DFT results

With PET-OMat-S (machine-learned potential), we obtain for Pt2VSi (platinum vanadium silicide) (P2_1/m) a volume of the unit cell (Z = 2) of 121.9 Å³.

Calculations on the Ce-Cu-Zn compound Ce2Cu3Zn (Cm) with MACE-MPA-0 (machine-learned potential) yield a unit cell volume (Z = 2) of 232.7 Å³ and a volume per atom of 19.39 Å³.

With DFT-PBE, we obtain for the Co-Pd compound CoPd (P-6m2) a unit cell volume of 26.90 Å³ and a number of atoms in the cell of 2.

With PBE+D3(BJ), we obtain for ScB3N4 (Pmm2) a unit cell volume of 84.98 Å³ and a number of formula units Z of 1.

With PET-MAD-S 1.6+D3(BJ) (machine-learned potential), we obtain for C3NH5Br (P-1) a volume of the conventional unit cell of 212.1 Å³ and a number of atoms in the cell of 20.

Calculations on AgNO3 (P2_12_12) with MACE-MPA-0 (machine-learned potential) (remark: doubtful: it relaxed to a cell whose proportions differ from the given one's by over 8%) yield a unit cell volume (Z = 2) of 143.5 Å³.

Calculations on CdSnSe (P3m1) with DFT-PBEsol yield a volume of the conventional unit cell (Z = 1) of 74.60 Å³ and a volume per atom of 24.87 Å³.

Calculations on LuMn4Cu3O12 (Im-3) with SevenNet-0 (machine-learned potential) yield a conventional cell volume of 400.5 Å³, a number of atoms in the cell of 40 and a volume per atom of 10.01 Å³.